Calculated properties

YSe(100) on top of Bi₂O₂Te(112) was studied in r²SCAN+rVV10 (remark: this method failed a lab check: work of separation), where its work of separation equals 1.35 J/m².

Within r2SCAN meta-GGA, the Ga2 Ir2 Y1 (103) surface (space group P4/nmm, No. 129) is found to have a surface energy of 1.53 J/m².

Within r2SCAN meta-GGA, SrMgPH (space group R-3m) is found to have an electrons per atom (filled shells, P 3p) of 5.0, a band centre from the valence band top (filled shells, P 3p) of -1.42 eV, an electrons per atom (filled shells, H 1s) of 1.7 and a band centre from the valence band top (filled shells, H 1s) of -2.34 eV.

Within r2SCAN meta-GGA, Cd3 Hg1 S2 Te2 (space group Pmm2, No. 25) is found to have a bulk modulus of 49 GPa.

Ga2 I8 Mg1 (space group C2/m, No. 12) was studied in r²SCAN shifted to the HSE06 gap+SOC, where its refractive index at 589 nm (along b) equals 2.11, its refractive index at 589 nm (at 23° from a) equals 2.20 and its refractive index at 589 nm (at 21° from c) equals 2.24.

Within HSE06 hybrid DFT, F6 In1 Lu1 (space group Fm-3m, No. 225) is found to have a calculated least direct gap of 8.13 eV.

Within r²SCAN+rVV10, B1 Te5 Y6 (space group C2/m, No. 12) is found to have a wavelength (dip in reflectance) of 540 nm and a reflectance (dip in reflectance) of 23 %.

Within r²SCAN+D4, ordered Ta₀.₅Nb₀.₅S₂ (space group Pmmn, No. 59) is found to have an exfoliation energy of 17.7 meV/Å² and an exfoliation energy without the dispersion term of 4.83 meV/Å².

S4 Sr1 W1 (space group I4₁/a, No. 88) was studied in DFT (PBEsol) (remark: without LO-TO splitting), where its highest zone-center phonon equals 474 cm⁻¹.

Within HSE06 hybrid DFT, PtVS2 (space group P63/mmc) is found to have a calculated band gap with spin-orbit coupling of 0.00 eV.

B2 Ni3 O8 Pt1 (space group C2/m, No. 12) was studied in r²SCAN+U shifted to the HSE06 gap, where its refractive index at long wavelengths equals 2.13, its electronic permittivity equals 4.55, its refractive index at 589 nm equals 2.22, its birefringence at long wavelengths equals 0.122, its birefringence at 589 nm equals 0.147 and its Abbe number equals 18.

Within r²SCAN+rVV10, Nb1 Se4 Tl3 (space group I-43m, No. 217) is found to have a volume of 30.3 Å³ per atom.

Within r²SCAN+rVV10, Ba₄Ta₂O₉(10-12) on top of TbNiSb(100) is found to have a work of separation of 1.05 J/m², a shortest distance across of 1.85 Å and an interface dipole of -1.79 eV.

Ba1 C1 O3 (space group C2/m, No. 12) was studied in r2SCAN meta-GGA, where its distance to the next valence band equals 0.13 eV.

Within r²SCAN+rVV10 with HSE06 band edges, the V_N defect in Cu(C₄H₄N₂)(SCN) (space group P2₁, No. 4) (lattice site 2a (0.13 0.93 0.42), host decomposition products as atomic reservoirs) is found to have a formation energy with Fermi level at valence band top (charge -1) of 1.21 eV.

Al1 Fe3 Ni6 (space group P2₁/m, No. 11) was studied in r2SCAN meta-GGA, where its states at the Fermi level per eV per atom of its element (Fe 3d) equals 0.58, its states at the Fermi level per eV per atom of its element (Ni 3d) equals 0.50 and its states at the Fermi level per eV per atom of its element (Al 3p) equals 0.21.